First-principles data

- Ga<sub>4</sub>PAsSb<sub>2</sub> [I-42m]: PBEsol unit cell volume (16 atoms) 397.2 Å³
- InZnLaMg [F-43m]: MACE-MPA-0 (machine-learned potential) unit-cell volume (16 atoms) 389.7 Å³, volume per atom 24.35 Å³
- GeSe [I4/m]: LDA cell volume 415.0 Å³, number of atoms in the cell 16
- orthorhombic SnTi<sub>3</sub>: r²SCAN unit cell volume 289.0 Å³, number of atoms in the cell 16
- AlYF<sub>6</sub> [P4/mmm]: SevenNet-l3i5 (machine-learned potential) unit cell volume (Z = 1) 132.7 Å³
- Pd<sub>5</sub>S [P-1]: PET-OMat-S (machine-learned potential) unit-cell volume (Z = 1) 90.86 Å³
- CsCl-type PtSc: PBE0 unit cell volume 35.50 Å³, number of atoms in the cell 2
- CdSbO<sub>2</sub>F [P2<sub>1</sub>/m]: SevenNet-l3i5+D3(BJ) (machine-learned potential) volume of the conventional unit cell (10 atoms) 156.1 Å³
- LaCo3Ni2 [P6/mmm]: r²SCAN cell volume (Z = 1) 85.74 Å³, volume per atom 14.29 Å³
- LiLu2NbO6 [P21/c]: MACE-MPA-0 (machine-learned potential) cell volume (Z = 2) 241.3 Å³
- spinel FeCr2S4 [Fd-3m]: PBE cell volume V 969.4 Å³, number of formula units Z 8
- SnHgZn<sub>4</sub>S<sub>6</sub> [P-3m1]: PBE volume of the unit cell (Z = 1) 224.3 Å³